Calculated properties

Task: estimate the r2SCAN+rVV10 result for Al8Cr4Sm (#139).
Answer: elongation of the equilibrium morphology 1, equilibrium morphology flatness 1, largest {hkl} Wulff area fraction 27 %, weighted surface energy of the Wulff shape 1.80 J/m2, energy of formation for a particle 5 nanometres in size -0.074 eV per atom and sphericity Ψ of the equilibrium particle shape 0.97

Q: What does r2SCAN+rVV10 give for Hf6Ge7Se7 (#13)?
A: The elongation of the equilibrium morphology is 1.03, the equilibrium morphology flatness is 2.01, the largest {hkl} Wulff area fraction is 47 %, the weighted surface energy of the Wulff shape is 0.85 J/m2, the energy of formation for a particle 5 nanometres in size is -0.811 eV per atom and the sphericity Ψ of the equilibrium particle shape is 0.84.

Q: What does r²SCAN give for Sn3Ca2O8 (#12)?
A: The elongation of the equilibrium morphology is 1.05, the equilibrium morphology flatness is 1.411, the largest {hkl} Wulff area fraction is 34 %, the weighted surface energy of the Wulff shape is 1.06 J/m2, the energy of formation for a particle 5 nanometres in size is -2.217 eV per atom and the sphericity Ψ of the equilibrium particle shape is 0.91.

Q: What does r²SCAN give for CsC4O3N2H4Br (P21/c)?
A: The elongation of the equilibrium morphology is 1.122, the equilibrium morphology flatness is 1.69, the largest {hkl} Wulff area fraction is 35 %, the weighted surface energy of the Wulff shape is 0.13 J/m2, the energy of formation for a particle 5 nanometres in size is -0.758 eV per atom and the sphericity Ψ of the equilibrium particle shape is 0.84.

Q: What does r2SCAN+rVV10 give for SnAgSc (#46)?
A: The elongation of the equilibrium morphology is 1.01, the equilibrium morphology flatness is 1, the largest {hkl} Wulff area fraction is 26 %, the weighted surface energy of the Wulff shape is 1.33 J/m2, the energy of formation for a particle 5 nanometres in size is -0.297 eV per atom and the sphericity Ψ of the equilibrium particle shape is 0.96.

Q: What does r2SCAN+rVV10 give for Ca3Cu6Sn5 (Immm)?
A: The elongation of the equilibrium morphology is 1.1, the equilibrium morphology flatness is 1.094, the largest {hkl} Wulff area fraction is 20 %, the weighted surface energy of the Wulff shape is 1.05 J/m2, the energy of formation for a particle 5 nanometres in size is -0.193 eV per atom and the sphericity Ψ of the equilibrium particle shape is 0.96.

Task: estimate the r2SCAN+rVV10 result for Zn4SeS3 (P-43m).
Answer: elongation of the equilibrium morphology 1, equilibrium morphology flatness 1, largest {hkl} Wulff area fraction 99 %, weighted surface energy of the Wulff shape 0.65 J/m2, energy of formation for a particle 5 nanometres in size -0.823 eV per atom and sphericity Ψ of the equilibrium particle shape 0.907

Task: estimate the r2SCAN+rVV10 result for BiNi2Te (#187) (remark: with most of the surface rearranged).
Answer: elongation of the equilibrium morphology 1, equilibrium morphology flatness 1.364, weighted surface energy of the Wulff shape 0.76 J/m2, energy of formation for a particle 5 nanometres in size 0.004 eV per atom and sphericity Ψ of the equilibrium particle shape 0.95

Q: What does r2SCAN+rVV10 give for Ge2Te2Se (#36)?
A: The elongation of the equilibrium morphology is 1.04, the equilibrium morphology flatness is 1.053, the largest {hkl} Wulff area fraction is 25 %, the weighted surface energy of the Wulff shape is 0.32 J/m2, the energy of formation for a particle 5 nanometres in size is 0.016 eV per atom and the sphericity Ψ of the equilibrium particle shape is 0.92.

Task: estimate the r²SCAN result for CaCu5-type Co5La (#191).
Answer: elongation of the equilibrium morphology 1.15, equilibrium morphology flatness 1, largest {hkl} Wulff area fraction 33 %, weighted surface energy of the Wulff shape 1.604 J/m2 and sphericity Ψ of the equilibrium particle shape 0.97